Simulation summary

With DFT-r2SCAN, we obtain for cubic perovskite cesium strontium fluoride a unit cell volume of 108.1 Å³, a number of atoms in the cell of 5 and a volume per atom of 21.63 Å³.
Calculations on Ag2ZnGeS4 in I-42m with DFT-HSE06 yield a unit cell volume of 348.2 Å³ and a number of formula units Z of 2.
Calculations on NaLi2Cu3Cl6 in P31m with PET-OMat-S+D3(BJ) (machine-learned potential) yield a unit cell volume (12 atoms) of 242.2 Å³.
Calculations on monoclinic Ag<sub>2</sub>CdSiTe<sub>2</sub>Se<sub>2</sub> in C2 with r2SCAN+rVV10 yield a unit cell volume of 449.9 Å³ and a number of formula units Z of 2.
With DFT-r2SCAN, we obtain for monoclinic Rb<sub>2</sub>WClI<sub>3</sub>Br<sub>2</sub> in Cm a unit cell volume of 658.7 Å³, a number of formula units Z of 2 and a volume per atom of 36.59 Å³.
Calculations on monoclinic Ge<sub>11</sub>C in Cm with DFT-PBEsol yield a unit cell volume (Z = 2) of 500.9 Å³.
With MACE-MPA-0 (machine-learned potential), we obtain for 2H-AuAlO<sub>2</sub> a unit cell volume of 92.28 Å³ and a number of formula units Z of 2.
Calculations on VMoSiGe3 in Cm with DFT-PBEsol yield a unit cell volume of 340.0 Å³ and a number of formula units Z of 4.